Calculated properties

r²SCAN run on ordered Mg0.2Zn0.8Se in P3m1, No. 156, (11-20) facet, MgZn4Se5-terminated, with MgZn4Se5 beneath finished: Mg surface-atom displacement along the outward normal, referenced to the slab center = -0.19 Å
r²SCAN run on Sc3Co2Ru in P4/mmm, No. 123 finished: modulus of rigidity = 64.3 GPa, Young's modulus (Y) = 162 GPa, transverse contraction ratio = 0.26, mass density = 6.20 g cm⁻³, B = 112 GPa, Ranganathan–Ostoja-Starzewski anisotropy index = 0.20